Simulation summary

Co3CuInSn (P3m1) was studied in vdW-DF-cx, where its volume of the unit cell equals 81.91 Å³ and its number of atoms in the cell equals 6. Mo2Ru3Al (P4/mmm) was studied in mBEEF, where its volume of the unit cell equals 83.52 Å³, its number of formula units Z equals 1 and its volume per atom equals 13.92 Å³. NaV2HSe2 (C2/m) was studied in HSE06, where its volume of the unit cell (Z = 2) equals 221.4 Å³ and its volume per atom equals 18.45 Å³. Ruddlesden–Popper Cs3Pb2Br7 was studied in r2SCAN+rVV10, where its volume of the unit cell (Z = 2) equals 1012 Å³.